r²SCAN predicts that Ti5CN4 (I4/m) (spin-orbit: if heavy) has a logarithmically averaged phonon energy ħω_log of 37.6 meV, a r2SCAN London penetration depth λ$_{L}$ in the clean limit, including any SOC correction of 39 nm, a clean-limit coherence length (r2SCAN, with any SOC correction) of 85 nm, a r2SCAN Fermi-surface spread of the superconducting gap Δ$_{k}$, including any spin-orbit correction of 41 % and a λ⟨ω²⟩ (r2SCAN, with any SOC correction) of 1249 meV².